First-principles data

According to DFT (r2SCAN), Ag4(SeO4)I2 [Pna2_1] has an effective electron mass in the a direction of 0.24 m_e, an electron effective mass m_e* along the b direction of 0.25 m_e and a m_e*[001] of 0.27 m_e.

According to r2SCAN+rVV10 and HSE06, AgSeO3 [C2/m] has an ion-clamped dielectric constant of 5.08, an ionic permittivity of 2.73, a real part of the refractive index of 2.25, an optical anisotropy Δn of 0.475, a below-gap reflectance of 0.149 and an electronic polarizability of 10.7 Å³ per formula unit.

At the r2SCAN+rVV10 level, BaSnOTe [Pnma] shows an energy separation between the two highest valence bands of 0.00 eV.

According to r2SCAN, harmonic, hexagonal Mn5Si3 has a r2SCAN frequency of the lowest optical mode at Γ (negative values denote imaginary frequencies) of 99 cm-1, a r2SCAN maximum zone-center phonon frequency without the nonanalytic correction of 444 cm-1, a r2SCAN frequency of the softest cell-doubling mode (imaginary shown as negative) of 81 cm-1, a r2SCAN imaginary soft-mode frequency (most negative value, 0 if none) of 0 cm-1, a highest phonon frequency calculated with r2SCAN of 444 cm-1 and an average phonon frequency ⟨ω⟩ calculated with r2SCAN of 253 cm-1.

At the DFT (r2SCAN) level, the (001) surface of V2Se [C2/m] (ending in VSe over Se) shows a mean in-plane tensile surface stress of -0.3 N/m.

At the DFT (r2SCAN) level, TiTa2Si2 [P4/mbm] (remark: metallic, and in good metals electrons carry most of the heat) shows an electron thermal conductivity k_e at 300 K (WF law) of 28 W/mK, a B/G of 1.48, a longitudinal sound velocity of 6.23 km s⁻¹, a transverse acoustic velocity of 3.71 km s⁻¹, an average sound velocity of 4.11 km s⁻¹, a Debye temperature of 493 K and a κ_L,min of 1.2 W/mK.

According to DFT (r2SCAN), Ti7SiN8 [Fm-3m] has an ε_2 at 0.5 eV excluding the intraband (Drude) term of 52, an ε_2 at 0.75 eV excluding the intraband (Drude) term of 40, an ε_2 at 1 eV excluding the intraband (Drude) term of 25, an ε_2 at 1.25 eV excluding the intraband (Drude) term of 20, an ε_2 at 1.5 eV excluding the intraband (Drude) term of 11 and an ε_2 at 2 eV excluding the intraband (Drude) term of 6.0.

According to DFT (r2SCAN), SrMn2P2 [I4/mmm] has an electron DOS mass m_de of 1.6 m_e, an effective conduction band density of states (300 K) of 5.2e+19 cm^-3, an energy of the next same-spin conduction band above the lowest conduction band of 0.39 eV, a m_h* of 1.1 m_e, a hole DOS mass m_dh of 2.2 m_e and a N_v at 300 K of 8.3e+19 cm^-3.

According to r2SCAN+rVV10, Mg2Al2Se3S2 [P-3m1] (evaluated at temperature T = 600 K) has a phonon thermal conductivity (κ_ph) of 4.0 W/mK, a κ_lat without phonon-isotope scattering of 4.1 W/mK, a lattice thermal conductivity at a grain size of 100 nm of 3.1 W/mK, a thermal diffusivity of the lattice of 2.2 mm²/s, a volumetric heat capacity at constant volume of 1.83 MJ/(m³ K) and a heat-capacity-weighted anharmonic linewidth (% of frequency) of 3.9.

According to hybrid DFT (HSE06), the (010) surface of lanthanum diphosphide [Cc] (P termination above La, from the bulk band edges) has a surface ionization potential (IP) of 3.94 eV.

At the hybrid DFT (HSE06) level, the Ta self-interstitial in wolframite-type indium tantalate (remark: further charges may be stable) shows a (+/0) CTL above the VBM of 4.55 eV and a (+/0) CTL below the CBM of 0.75 eV.

According to DFT (r2SCAN), LaAsO [P2_1/m] has a magnitude of C_Q(As) of 189 MHz, a highest As NQR frequency of 109 MHz, an O-site V_zz of 0.45 ×10²¹ V/m², a η of the EFG at O of 0.45, a magnitude of C_Q(O) of 0.276 MHz and a highest O NQR frequency of 0.080 MHz.

At the DFT (r2SCAN) level, SrCaMoO5 [C2] shows a net magnetization of 0.00 μ_B/atom.

At the DFT (r2SCAN) level, full-Heusler Li2TlBi shows an electron DOS mass m_de of 0.22 m_e, an effective conduction band density of states (300 K) of 2.6e+18 cm^-3, an energy separation between the two lowest conduction bands of 0.54 eV, a m_h* of 0.089 m_e, a hole DOS mass m_dh of 0.19 m_e and a N_v at 300 K of 2e+18 cm^-3.

At the DFT (r2SCAN) level, DyPdGe [Imm2] shows a resistivity–mean free path product along the worst axis of 53.7 ×10⁻¹⁶ Ω m².

At the DFT (r2SCAN) level, CaHfRh2 [P4/mmm] shows an E_f of -0.78 eV per atom.